Calculated properties

We ran r²SCAN on ordered Mg0.5Cd2.5La4Ge (space group I4/mmm) and found that its unit-cell volume (32 atoms) is 941.6 Å³ and its volume per atom is 29.42 Å³. When LaGaTe2 (space group P21/m) is calculated with r²SCANh, the unit cell volume is 238.8 Å³ and the number of formula units Z is 2. When Hg3CdSe4 (space group R3m) is calculated with r²SCAN+D3(BJ)-ATM, the cell volume V (hexagonal axes) is 696.2 Å³ and the number of formula units Z is 3. When K3CoF6 (space group Fm-3m) is calculated with MACE-MPA-0 (machine-learned potential), the unit cell volume (Z = 4) is 703.0 Å³. When HgAlGaSe4 (space group I-4) is calculated with r²SCAN, the cell volume is 366.1 Å³ and the number of atoms in the cell is 14. We ran r²SCAN on GaZr6N4 (space group Cmcm) and found that its conventional cell volume is 630.1 Å³ and its number of formula units Z is 4. When K (elemental potassium) (space group Im-3m) is calculated with PET-OMAD-S (machine-learned potential), the unit cell volume (2 atoms) is 140.9 Å³. We ran PET-MAD-S 1.6 (machine-learned potential) on BaSrF2I2 (space group Imma) (remark: doubtful: it relaxed to a cell whose proportions differ from the given one's by over 8%) and found that its conventional cell volume is 676.9 Å³ and its number of formula units Z is 4.